DFT results

r²SCAN+rVV10 predicts that hexagonal C6H9N3S3 (P6_3/m) has a vibrational entropy (50 K) of 29 J/(mol K), a vibrational entropy (100 K) of 86 J/(mol K), a vibrational entropy (200 K) of 183 J/(mol K), a vibrational entropy (298 K) of 260 J/(mol K), a vibrational entropy (600 K) of 456 J/(mol K) and a vibrational entropy (1000 K) of 649 J/(mol K).
r2SCAN predicts that orthorhombic LaAgO3 (Pbcm) has a vibrational entropy (50 K) of 9.0 J/(mol K), a vibrational entropy (100 K) of 32.5 J/(mol K), a vibrational entropy (200 K) of 78.5 J/(mol K), a vibrational entropy (298 K) of 115.5 J/(mol K), a vibrational entropy (600 K) of 193.5 J/(mol K) and a vibrational entropy (1000 K) of 255.0 J/(mol K).